{"formula": "Nb2Au", "sg": "C2/m", "xc": "PBEsol", "unit cell volume [Å³]": 208.6, "number of formula units Z": 4}
{"formula": "fluorite IrO2", "sg": "Fm-3m", "xc": "PBEsol", "unit cell volume (12 atoms) [Å³]": 118.0, "volume per atom [Å³]": 9.829}
{"formula": "TlI3", "sg": "R-3m", "xc": "r²SCAN+rVV10", "volume of the unit cell (hexagonal axes, 12 atoms) [Å³]": 572.9, "volume per atom [Å³]": 47.74}
{"formula": "CrB-type CaSi", "xc": "PBE", "cell volume (Z = 4) [Å³]": 190.9, "volume per atom [Å³]": 23.86}
{"formula": "ilmenite-type ZnTiO3", "xc": "HSEsol", "unit cell volume (hexagonal axes) [Å³]": 301.2, "number of formula units Z": 6}
{"formula": "Nb3Rh", "sg": "Fm-3m", "xc": "PBEsol", "cell volume [Å³]": 261.2, "number of atoms in the cell": 16}
{"formula": "PdNiGeSi", "sg": "Pmm2", "xc": "PBE", "cell volume V [Å³]": 56.66, "number of formula units Z": 1, "volume per atom [Å³]": 14.17}
{"formula": "FeIr", "sg": "Pnma", "xc": "r²SCAN", "volume of the conventional unit cell [Å³]": 105.4, "number of atoms in the cell": 8, "volume per atom [Å³]": 13.18}
{"formula": "HfTi2Ni4Sb4", "sg": "I-42m", "xc": "r²SCAN", "conventional cell volume (Z = 2) [Å³]": 413.6}
{"formula": "Ti2Ru", "sg": "I4/mmm", "xc": "r²SCAN+rVV10", "volume of the unit cell [Å³]": 90.27, "number of formula units Z": 2, "volume per atom [Å³]": 15.04}
{"formula": "Ba3Rh4Sn4", "sg": "I-43m", "xc": "PBE", "cell volume [Å³]": 574.0, "number of atoms in the cell": 22}
{"formula": "Be2CrF6", "sg": "P-1", "xc": "r²SCAN", "volume of the unit cell (18 atoms) [Å³]": 237.6, "volume per atom [Å³]": 13.20}
{"formula": "YFe2H6", "sg": "P4/nmm", "xc": "r²SCAN", "volume of the unit cell (Z = 2) [Å³]": 141.5}
{"formula": "Co2Pt5B2", "sg": "P-3m1", "xc": "LDA", "unit cell volume [Å³]": 110.3, "number of formula units Z": 1}
{"formula": "Ba2B3S6I", "sg": "R32", "xc": "HSE06", "unit cell volume (hexagonal axes, 72 atoms) [Å³]": 2086}
{"formula": "LiYbW2O8", "sg": "P2/c", "xc": "revPBE+D3", "volume of the unit cell (24 atoms) [Å³]": 291.1, "volume per atom [Å³]": 12.13}
{"formula": "CaSnHf2O6", "sg": "P4/mmm", "xc": "SevenNet-l3i5 (machine-learned potential)", "conventional cell volume (10 atoms) [Å³]": 140.1}
{"formula": "ZrSeS2", "sg": "P21/m", "xc": "rev-vdW-DF2", "conventional cell volume [Å³]": 171.8, "number of formula units Z": 2}
{"formula": "ThCoNi4", "sg": "P-6m2", "xc": "r²SCAN", "unit cell volume [Å³]": 82.56, "number of formula units Z": 1}
{"formula": "CaScGa8", "sg": "C2/m", "xc": "PET-OMat-S (machine-learned potential)", "unit cell volume (20 atoms) [Å³]": 398.5}
{"formula": "ScInB", "sg": "P-3m1", "xc": "r²SCAN", "volume of the unit cell (6 atoms) [Å³]": 99.96}
{"formula": "Ba3Au2O6", "sg": "I4/mmm", "xc": "r²SCAN", "volume of the conventional unit cell (22 atoms) [Å³]": 372.5}
{"formula": "alpha-Sn", "xc": "LDA", "volume of the conventional unit cell (8 atoms) [Å³]": 263.7}
{"formula": "KNaCaY2ZrSb2TeBr2", "sg": "P4/nmm", "xc": "LDA", "cell volume [Å³]": 602.6, "number of atoms in the cell": 22}
{"formula": "AcZn2GeSi", "sg": "I4mm", "xc": "LDA", "unit cell volume [Å³]": 192.0, "number of formula units Z": 2}
{"formula": "ZrOsB", "sg": "Pmma", "xc": "r²SCAN", "cell volume V [Å³]": 241.0, "number of atoms in the cell": 18, "volume per atom [Å³]": 13.39}
{"formula": "Cs2SrF4", "sg": "I4/mmm", "xc": "r²SCAN", "unit cell volume (Z = 2) [Å³]": 335.0}
{"formula": "Cu2BeSnTe4", "sg": "I-4", "xc": "HSE06+D3", "unit cell volume (16 atoms) [Å³]": 411.7, "volume per atom [Å³]": 25.73}
{"formula": "AlInN2", "sg": "R-3m", "xc": "vdW-DF2", "volume of the conventional unit cell (hexagonal axes) [Å³]": 139.7, "number of formula units Z": 3}
{"formula": "VIr3", "sg": "P6_3/mmc", "xc": "AM05", "volume of the conventional unit cell [Å³]": 108.4, "number of formula units Z": 2}
{"formula": "Sr2HfTiO6", "sg": "P4/mbm", "xc": "MACE-MPA-0 (machine-learned potential)", "volume of the unit cell (20 atoms) [Å³]": 261.3}
{"formula": "Bi2O2Te", "sg": "I4/mmm", "xc": "r²SCAN+D4", "volume of the conventional unit cell (Z = 2) [Å³]": 201.3, "volume per atom [Å³]": 20.13}